| Compound | Space group | Case | Functional | Remark | Result |
|---|---|---|---|---|---|
| VNi2 on top of Si(111) | - | - | DFT-r2SCAN | - | interfacial energy γ -0.27 J m-2 |
| FeNb2NiSn2 | I-42d, no. 122 | at T = 600 K | DFT-r2SCAN | - | phonon frequency below which 50% of the heat is carried for a grain size of 100 nm 96 cm^-1; phonon frequency below which 90% of the heat is carried for a grain size of 100 nm 187 cm^-1 |
| La2IrGa3 | Fmmm | - | DFT-r2SCAN | - | ρ × λ (worst axis) 35.9 ×10⁻¹⁶ Ω m² |
| PSb3Y4 | Cmmm, no. 65 | with the lattice vectors of Sc4PSb3 | DFT-PBEsol | without LO-TO splitting | top zone-centre optical mode 305 cm^-1 |
| O2Sb3Sr6 | I4/mmm, no. 139 | - | r²SCAN+rVV10 | - | interband part of Im ε(ω) at a photon energy of 3 eV 2.9; interband part of Im ε(ω) at a photon energy of 5 eV 9.2 |
| BaZn2SiSn | I4mm | - | DFT-r2SCAN | - | electronic density of states near the Fermi level (within about 0.2 eV) 0.206 states/eV per atom; Drude plasma energy ħω_p averaged over directions 3.648 eV; bare in-plane plasma frequency ωp,ab 3.997 eV; intraband plasma frequency ωp (E ∥ c) 2.822 eV; (ρλ)_avg over directions 30.12 10⁻¹⁶ Ω m²; ρλ figure of merit for basal-plane transport 26.23 10⁻¹⁶ Ω m² |
| Ag3Mg2Sc2 | R-3m, no. 166 | - | DFT-r2SCAN | - | ρ × λ (worst axis) 23.0 ×10⁻¹⁶ Ω m² |
| Al2AsBi3GaIn | Pm, no. 6 | at 3 gigapascals | DFT-PBEsol | without LO-TO splitting | top zone-centre optical mode 330 cm^-1 |
| YZnSn | P63/mmc | - | HSE06 with spin–orbit coupling | - | thermoelectric power of the undoped crystal at room temperature -12 μV/K; thermoelectric power of the undoped crystal at 600 K -20 μV/K; thermoelectric power of the undoped crystal at 900 K -26 μV/K |
| CrFe3Ir4 | I4/mmm, no. 139 | - | DFT-r2SCAN | metallic, and in good metals electrons carry most of the heat | B/G ratio 1.89; P-wave velocity VP 5.15 km/s; S-wave velocity VS 2.87 km/s; mean sound velocity vm 3.19 km/s; Debye temperature 401 K; minimum lattice thermal conductivity 1.1 W/(m·K) |
| Se4Sn2Te2W | P3m1, no. 156 | - | rev-vdW-DF2 | - | formation energy -0.07 eV atom⁻¹ |
| Fr2Sr2BiSb | P4mm | - | r²SCAN with spin–orbit coupling | - | r2SCAN band gap with spin-orbit coupling 0.93 eV |